Simulation summary

| formula | symmetry | case | functional | remark | result |
|---|---|---|---|---|---|
| Ca1 K2 Np1 Se4 | P2/m, monoclinic | - | r2SCAN+rVV10 shifted to the HSE06 gap | - | refractive index in the long-wavelength limit 2.24; clamped-ion dielectric permittivity ε(∞) 5.03; refractive index n (λ = 589 nm) 2.44; long-wavelength Δn 0.178; Δn at 589 nm 0.272; direct absorption edge (α = 1 μm⁻¹) 2.30 eV |
| (100) Ge3 Sn1 surface | P-4m2, tetragonal | top layer half a plane of Ge, then SnGe | r2SCAN meta-GGA | - | E_surf 1.04 J/m^2 |
| Cr₀.₇₅Zn₀.₂₅Pt₃ | Pm-3m, cubic | randomly substituted solid solution | r2SCAN meta-GGA | - | ΔH_mix -5.8 meV atom⁻¹; regular-solution coefficient of the mixing energy -0.124 eV per shared site; density ρ 17.96 g/cm^3; departure of the cell volume from Vegard's law (positive if larger) 0.0 % |
| Ge1 Sr2 Te4 | Ama2, orthorhombic | - | r2SCAN+rVV10 | - | effective mass of electrons 0.31 mₑ |
| Ca₃In₂Ge₃O₁₂ garnet | - | - | r2SCAN meta-GGA | - | modulus of rigidity (G) 62.3 GPa; Young's modulus E 161 GPa; Poisson's ratio 0.29; density ρ 5.04 g/cm^3; bulk modulus 130 GPa; A^U 0.05 |
| As2 Au2 C4 Ta1 Zr7 | Cm, monoclinic | dopants far apart | CHGNet 0.3.0 (machine-learned potential) | doubtful: the cell, or its vacuum, may be too small for this result | pair interaction energy (negative = attractive) 0.035 eV |
| Cs1 F6 K2 Zn1 | P2₁/c, monoclinic | - | r2SCAN meta-GGA | - | spontaneous magnetization 0.064 T; spin polarization P at the Fermi energy -100 % |
| B1 Ga3 Mo2 Zr3 | P6₃/mcm, hexagonal | - | GGA-PBEsol | - | incompressibility 166 GPa |
| beta-Ga₂Se₃ | Cc, monoclinic | P(Se) defect | r2SCAN, against HSE06's band edges | - | acceptor CTL w.r.t. VBM 0.59 eV; trap depth of the deepest defect level, relative to the nearest band edge 0.59 eV; defect-related photoluminescence (PL) peak energy 1.08 eV; classical energy barrier to non-radiative capture at the defect 0.68 eV |
| (100) Co2 Cu1 Ni1 surface | I-4m2, tetragonal | 3.5 Å thick film | PBEsol+DMFT | - | calculated E_gap 0.00 eV |
| Ta6CN2 | P-31m | - | r2SCAN meta-GGA | - | Ta 5d projected DOS at the Fermi level (states/eV per Ta atom) 0.40; C 2p projected DOS at the Fermi level (states/eV per C atom) 0.059; N 2p projected DOS at the Fermi level (states/eV per N atom) 0.037 |
| Ga3 Ir1 Mg2 | P6₃/mmc, hexagonal | - | r2SCAN meta-GGA | - | incompressibility 109 GPa |
| Ag2 As1 Rb1 Se4 | I222, orthorhombic | - | r2SCAN+rVV10 | - | distance to the convex hull 21 meV atom⁻¹; E_coh 3.03 eV atom⁻¹; density ρ 5.25 g/cm^3 |
| Mo1 O6 Sr2 Ti1 | C2/m, monoclinic | - | HSE06 hybrid DFT | - | magnitude of the largest Mo magnetic moment within atomic spheres 0.98 Bohr magnetons |
| Ni1 Pt3 Sn1 | Pnma, orthorhombic | - | r2SCAN meta-GGA | - | Ni 3d projected DOS at the Fermi level (states/eV per Ni atom) 1.22; Pt 5d projected DOS at the Fermi level (states/eV per Pt atom) 0.43; Sn 5s projected DOS at the Fermi level (states/eV per Sn atom) 0.059; Sn 5p projected DOS at the Fermi level (states/eV per Sn atom) 0.21 |
| BaNpO4(OH)·H2O | P-1 | - | r2SCAN meta-GGA | - | Fröhlich coupling constant α for holes 7.41; ⟨ħω_LO⟩ 44 meV |
| Ca2 Fe1 Nb2 O8 | C2/c, monoclinic | - | r2SCAN+U | - | elastic stiffness C46 -0.3 GPa |
| Bi2 Li3 Pu1 Se6 | C2/m, monoclinic | - | HSE06 hybrid DFT | - | calculated min. direct gap 2.21 eV |
| C₂₀H₁₂N₂O₈ | P-1, triclinic | - | HSE06 hybrid DFT | - | calculated E_gap 2.13 eV |
| thortveitite-type In2Ge2O7 | C2/m | - | r2SCAN shifted to the HSE06 gap | - | refractive index at 589 nm at 5° to the c axis 1.83; n (E ∥ b, λ = 589 nm) 1.84; n (λ = 589 nm, E nearly ⊥ bc) 1.88 |
| TaVPd2 | P4mm | - | LAK | doubtful: it includes the strain energy of another functional's geometry | energy of mixing ΔE_mix (reference states: TaPd and VPd, both in space group P4/nmm) -8.605 meV atom⁻¹ |
| Eu2 Ge4 K4 O16 U1 | P-1, triclinic | - | r2SCAN meta-GGA | - | net spin moment 0.44 μ_B/atom |
| CsCl-type NiTi | - | under 8 GPa | GGA-PBEsol | - | reflectance R at λ = 589 nm 29.63 %; 589 nm extinction coefficient 1.374; refractive index n (λ = 193 nm) 0.762; 193 nm extinction coefficient 2.026 |
| Co1 Fe1 Ga1 Ge1 | F-43m, cubic | - | r2SCAN meta-GGA | - | density of states at the Fermi level 0.29 per eV per atom |
| F6 Ga1 Pd1 | P-1, triclinic | - | r2SCAN meta-GGA | - | frequency of the highest phonon mode 636 cm⁻¹; highest Γ-point LO phonon wavenumber 634 cm⁻¹; mean phonon frequency 297 cm⁻¹; Debye temperature from the mean phonon frequency 569 K; largest gap in the vibrational density of states (VDOS) 34 cm⁻¹; zero-point vibrational energy 55.2 meV atom⁻¹ |
| Ce2 Ga1 Pt1 | Amm2, orthorhombic | - | r2SCAN meta-GGA | - | number of 5d electrons per cerium atom in filled states 2.2; occupied Ce 5d band centre relative to E_F -2.00 eV; number of 4f electrons per cerium atom in filled states 1.1; occupied Ce 4f band centre relative to E_F -0.34 eV; number of 5d electrons per platinum atom in filled states 8.9; occupied Pt 5d band centre relative to E_F -3.46 eV |
| Ba3 Fe2 S9 Sr1 | P3m1, trigonal | - | TM | not the ground state | net spin moment 0.01 μ_B/atom |
| Cu4 Ge1 | Imma, orthorhombic | - | r2SCAN meta-GGA | - | Cu 3d projected DOS at the Fermi level (states/eV per Cu atom) 0.11; Ge 4s projected DOS at the Fermi level (states/eV per Ge atom) 0.089; Ge 4p projected DOS at the Fermi level (states/eV per Ge atom) 0.50 |
| C18H14Cl2CoN4 | Pc | - | r2SCAN+rVV10 | - | number of 3d electrons per cobalt atom in filled states 7.3; band center ε_3d − E_VBM of occupied Co states -2.10 eV; number of 2p electrons per carbon atom in filled states 2.8; band center ε_2p − E_VBM of occupied C states -5.33 eV; number of 2p electrons per nitrogen atom in filled states 3.2; band center ε_2p − E_VBM of occupied N states -6.13 eV |
| Au2 Cs3 I1 | Immm, orthorhombic | - | GGA-PBEsol | - | Hill shear modulus 4.42 GPa; VRH-averaged elastic modulus E 11.53 GPa; Poisson's ratio (Voigt–Reuss–Hill average) 0.304; longitudinal sound velocity v_l (polycrystalline) 1.740 km/s; transverse wave speed c_T in a polycrystalline solid 0.923 km/s |
| Nb₂₁S₈(110)/CaI₂(0001) junction | - | - | r2SCAN+rVV10 | this method failed a lab check: work of separation | work of separation W_sep 0.258 J/m^2 |
| Ag2BiO3 | Pnn2 | - | r2SCAN shifted to the HSE06 gap | - | calculated absorption onset relative to the band gap 0.06 eV; direct absorption edge (α = 10 μm⁻¹) 1.87 eV; direct-transition absorption coefficient α(589 nm) 30 per μm; ideal solar conversion efficiency of a 0.5 micron thick PV cell without phonon-assisted absorption 28.4 % |